| compound | space group | method | calculated electronic band gap [eV] |
|---|---|---|---|
| monoclinic C5H5CdIN6O | P21/c, monoclinic | r2SCAN+rVV10 | 2.58 |